DFT results

r2SCAN predicts that La4RuIn [F-43m] has an absorption cross section per unit volume of a small sphere in water from 400 to 700 nm of 14 μm²/μm³ and an absorption cross section per unit volume of a small sphere in water from 700 to 1350 nm of 4.4 μm²/μm³.

r²SCAN+rVV10 gives Y6SiAs2Te3 [C2/m] an absorption cross section per unit volume of a small sphere in water from 400 to 700 nm of 12 μm²/μm³ and an absorption cross section per unit volume of a small sphere in water from 700 to 1350 nm of 10 μm²/μm³.

r2SCAN gives ScRhIrZn [Pmmm] an absorption cross section per unit volume of a small sphere in water from 400 to 700 nm of 14 μm²/μm³ and an absorption cross section per unit volume of a small sphere in water from 700 to 1350 nm of 7.2 μm²/μm³.

r2SCAN predicts that MoRu5 [Cm] has an absorption cross section per unit volume of a small sphere in water from 400 to 700 nm of 6.0 μm²/μm³ and an absorption cross section per unit volume of a small sphere in water from 700 to 1350 nm of 2.8 μm²/μm³.

r2SCAN predicts that Nd2Al3Ge4 [Cmce] has an absorption cross section per unit volume of a small sphere in water from 400 to 700 nm of 9.4 μm²/μm³ and an absorption cross section per unit volume of a small sphere in water from 700 to 1350 nm of 3.1 μm²/μm³.

r2SCAN predicts that Zr8In2C3N3 [P-3m1] has an absorption cross section per unit volume of a small sphere in water from 400 to 700 nm of 18 μm²/μm³ and an absorption cross section per unit volume of a small sphere in water from 700 to 1350 nm of 5.0 μm²/μm³.

r2SCAN predicts that Ba2In15Bi2 [R-3m] has an absorption cross section per unit volume of a small sphere in water from 400 to 700 nm of 8.4 μm²/μm³ and an absorption cross section per unit volume of a small sphere in water from 700 to 1350 nm of 2.2 μm²/μm³.

r2SCAN gives CaLaY2 [R3m] an absorption cross section per unit volume of a small sphere in water from 400 to 700 nm of 22 μm²/μm³ and an absorption cross section per unit volume of a small sphere in water from 700 to 1350 nm of 5.3 μm²/μm³.

r2SCAN gives FeNi2ZnN [P4/mmm] an absorption cross section per unit volume of a small sphere in water from 400 to 700 nm of 16 μm²/μm³ and an absorption cross section per unit volume of a small sphere in water from 700 to 1350 nm of 6.6 μm²/μm³.

r2SCAN gives LaAuGa2Al [Imm2] an absorption cross section per unit volume of a small sphere in water from 400 to 700 nm of 13 μm²/μm³ and an absorption cross section per unit volume of a small sphere in water from 700 to 1350 nm of 4.4 μm²/μm³.

r²SCAN+rVV10 predicts that InSb2Se [R3m] has an absorption cross section per unit volume of a small sphere in water from 400 to 700 nm of 11 μm²/μm³ and an absorption cross section per unit volume of a small sphere in water from 700 to 1350 nm of 4.3 μm²/μm³.

r2SCAN gives TaNb3In [C2/m] an absorption cross section per unit volume of a small sphere in water from 400 to 700 nm of 12 μm²/μm³ and an absorption cross section per unit volume of a small sphere in water from 700 to 1350 nm of 4.0 μm²/μm³.

r2SCAN predicts that Mg2Rh3Sb [P-3m1] has an absorption cross section per unit volume of a small sphere in water from 400 to 700 nm of 17 μm²/μm³ and an absorption cross section per unit volume of a small sphere in water from 700 to 1350 nm of 6.5 μm²/μm³.

r2SCAN gives Ca3Tl [Fm-3m] an absorption cross section per unit volume of a small sphere in water from 400 to 700 nm of 23 μm²/μm³ and an absorption cross section per unit volume of a small sphere in water from 700 to 1350 nm of 4.4 μm²/μm³.

r2SCAN gives Y2Ni3CuAl4 [P-4m2] an absorption cross section per unit volume of a small sphere in water from 400 to 700 nm of 27 μm²/μm³ and an absorption cross section per unit volume of a small sphere in water from 700 to 1350 nm of 5.5 μm²/μm³.

r2SCAN gives Ca5Pd4Zn [P4/mmm] an absorption cross section per unit volume of a small sphere in water from 400 to 700 nm of 42 μm²/μm³ and an absorption cross section per unit volume of a small sphere in water from 700 to 1350 nm of 3.1 μm²/μm³.